Simulation summary

We ran MACE-MPA-0 (machine-learned potential) on Rh1 Ru3 in P$\bar{6}$m2, No. 187 and found that its energy of formation is 0.01 eV per atom.
We ran r2SCAN+rVV10 on P1 S1 Sc2 in R$\bar{3}$m, No. 166 and found that its energy of formation is -1.99 eV per atom.
We ran SevenNet-l3i5 (machine-learned potential) on GaInSb2 in C222 and found that its energy of formation is 0.02 eV per atom.
We ran DFT-r2SCAN on As2 Hf1 Mn1 in P3m1, No. 156 and found that its energy of formation is -0.69 eV per atom.
When Cd2 Mg1 S3 in I$\bar{4}$m2, No. 119 is calculated with DFT-PBE, the energy of formation is -0.89 eV per atom.
When perovskite KMgH$_3$ is calculated with HSE06+D3, the energy of formation is -0.38 eV per atom.
We ran DFT-r2SCAN on CsSbWO6 in Imma and found that its energy of formation is -2.10 eV per atom.
We ran HSE06+D3 on Be1 F4 Ge1 in R3, No. 146 and found that its energy of formation is -2.62 eV per atom.
When N2 Nb1 Sc1 in R$\bar{3}$m, No. 166 is calculated with DFT-r2SCAN, the energy of formation is -1.81 eV per atom.
We ran DFT-r2SCAN on AlB3 in R-3m and found that its energy of formation is 0.05 eV per atom.
When TaP in Fm-3m (no spin) is calculated with DFT-r2SCAN, the energy of formation is -0.48 eV per atom.
When Ba2 O6 Sr1 W1 in P2$_1$/c, No. 14 is calculated with DFT-r2SCAN, the energy of formation is -3.00 eV per atom.
When LiSrF3 in Pm-3m is calculated with r2SCAN+rVV10, the energy of formation is -3.82 eV per atom.
We ran DFT-PBE on Al4 Ir2 Os1 Rh1 in P4/mmm, No. 123 and found that its energy of formation is -0.87 eV per atom.
When Cu1 Lu1 Si1 in P6$_3$/mmc, No. 194 is calculated with DFT-r2SCAN, the energy of formation is -0.69 eV per atom.
When Cl6 Na1 V1 W1 in P312, No. 149 is calculated with r2SCAN+U, the energy of formation is -1.41 eV per atom.